DFT results

With r2SCAN+rVV10 with HSE06 band edges, we obtain for Rb(Pt) in Rb2PtCl6 (rubidium hexachloroplatinate) in Fm-3m a unpaired electrons (charge +2) of 1, a unpaired electrons (charge +1) of 0.00, a unpaired electrons (charge -1) of 0.00, a unpaired electrons (charge -2) of 1 and a unpaired electrons (charge -3) of 0.00.
Calculations on the (010) surface of Sn5HgSe6 in C2/m (6.3 Å film) with PET-OMat-S (machine-learned potential) yield a surface energy of 0.4 J/m2.
With DFT (r2SCAN), we obtain for GdY3O6 in C2 a highest phonon frequency of 604 cm-1, a highest longitudinal phonon frequency at gamma of 600 cm-1, a mean phonon frequency of 312 cm-1, a Debye temperature of the mean phonon frequency of 598 K, a widest phonon gap of 34 cm-1 and a zero point energy of 58.0 meV/atom.
Calculations on Ca2NiZn in Amm2 with DFT (r2SCAN) yield a quadrupole coupling size (Zn) of 15.5 MHz and a highest NQR line (Zn) of 4.31 MHz.
Calculations on a LaSi contact to ZnS(001) with DFT (r2SCAN) yield an interface energy of -1.05 J/m².
Calculations on Ca3NbFe2S9 in P-3m1 with mBEEF yield a net moment of 0.6 μB/atom.
With r2SCAN+rVV10, we obtain for C10H10Br8N2Sn in P-1 a hole mass (at 3° from b) of 3.5 m_e and a hole mass (at 11° from a) of 18 m_e.
Calculations on N(i) in InAlN2 in I-42d (in equilibrium with the host's decomposition products) with r2SCAN with HSE06 band edges (remark: further charges may be stable) yield a formation energy with Fermi level at valence band top (charge +2) of 1.45 eV, a formation energy with Fermi level at valence band top (charge +1) of 2.21 eV, a formation energy with Fermi level at valence band top (charge 0) of 4.24 eV and a formation energy with Fermi level at valence band top (charge -1) of 7.22 eV.